First-principles data

[HSE] amorphous HfO2, holes trapped by the film itself, mean over sites (remark: this method failed its lab check; a learned potential made the glass): transition level above valence band (+2/+1) = 1.78 eV, transition level below conduction band (+2/+1) = 3.84 eV, transition level above valence band (+1/0) = 1.00 eV, transition level below conduction band (+1/0) = 4.62 eV, transition level above valence band (+2/0) = 1.39 eV, transition level below conduction band (+2/0) = 4.23 eV
[r2SCAN with HSE06 band edges] alpha-BaHfO8P2, substitutional nitrogen on the oxygen site, 8j, frac. coords. 0.03 0.26 0.31: transition level above valence band (+1/0) = 1.39 eV, transition level below conduction band (+1/0) = 5.44 eV, transition level above valence band (0/-1) = 2.52 eV, transition level below conduction band (0/-1) = 4.30 eV
[PBE0] m-zirconia, substitutional lanthanum on the zirconium site (remark: the host may rearrange around La_Zr(+1); the host may rearrange around La_Zr(+2)): transition level above valence band (+2/+1) = 0.66 eV
[DD-RSH-CAM] chalcopyrite BeGeN2, substitutional lithium on the beryllium site (remark: further charges may be stable): transition level above valence band (0/-1) = 1.04 eV, transition level below conduction band (0/-1) = 4.09 eV
[HSE] LaMg2NbN4 [Pmn21], Ti on Nb's site: transition level above valence band (+3/+2) = 0.37 eV, transition level below conduction band (+3/+2) = 3.14 eV, transition level above valence band (0/-1) = 0.69 eV, transition level below conduction band (0/-1) = 2.81 eV
[HSE] amorphous In2O3, interstitial N, mean over sites (remark: this method failed its lab check; a learned potential made the glass; often metastable): transition level above valence band (+1/0) = 2.44 eV, transition level below conduction band (+1/0) = -0.34 eV, transition level above valence band (0/-1) = 2.64 eV, transition level below conduction band (0/-1) = -0.53 eV, transition level above valence band (-1/-2) = 2.88 eV, transition level below conduction band (-1/-2) = -0.77 eV
[HSE] BiSiTe3 [P-31m, no. 162], substitutional antimony on the tellurium site (remark: further charges may be stable): transition level above valence band (+1/-1) = 0.06 eV, transition level below conduction band (+1/-1) = 1.12 eV
[HSE] YAB (YAB), substitutional silicon on the aluminum site: transition level above valence band (+1/0) = 6.30 eV, transition level below conduction band (+1/0) = 1.07 eV, transition level above valence band (0/-1) = 6.60 eV, transition level below conduction band (0/-1) = 0.77 eV
[r2SCAN+rVV10 with HSE06 band edges] As3Mg2PSn2 [C2, no. 5], magnesium antisite on the tin site (remark: further charges may be stable): transition level above valence band (0/-1) = 0.04 eV, transition level below conduction band (0/-1) = 1.44 eV, transition level above valence band (-1/-2) = 0.17 eV, transition level below conduction band (-1/-2) = 1.32 eV
[HSE] WMoSe4 [P-6m2], Gd on W's site (remark: further charges may be stable; 4f levels left out): transition level above valence band (0/-1) = 0.46 eV, transition level below conduction band (0/-1) = 0.96 eV
[r2SCAN with HSE06 band edges] Hf2N2O [P1, no. 1], interstitial nitrogen (remark: further charges may be stable): transition level above valence band (-1/-3) = 1.65 eV, transition level below conduction band (-1/-3) = 1.51 eV
[r2SCAN with HSE06 band edges] B3 beryllium sulfide, substitutional vanadium on the beryllium site: transition level above valence band (+1/0) = 2.31 eV, transition level below conduction band (+1/0) = 1.77 eV, transition level above valence band (0/-1) = 4.01 eV, transition level below conduction band (0/-1) = 0.08 eV
[r2SCAN+rVV10 with HSE06 band edges] ordered Cd0.25Zn0.75Se [P-4m2, no. 115], hydrogen at an interstitial site: transition level above valence band (+1/-1) = 1.51 eV, transition level below conduction band (+1/-1) = 0.59 eV
[r2SCAN+rVV10 with HSE06 band edges] InLiMg2Se4 [Pmn2_1, no. 31], lithium antisite on the magnesium site: transition level above valence band (0/-1) = 0.83 eV, transition level below conduction band (0/-1) = 2.28 eV
[DD-RSH-CAM] Cu2HfTe2Se [C2/m], Fe on Hf's site (remark: further charges may be stable): transition level above valence band (-1/-2) = 0.17 eV, transition level below conduction band (-1/-2) = 0.82 eV
[DD-RSH-CAM] BeMgS2 [I-42d, no. 122], hydrogen at an interstitial site: transition level above valence band (+1/-1) = 2.91 eV, transition level below conduction band (+1/-1) = 2.09 eV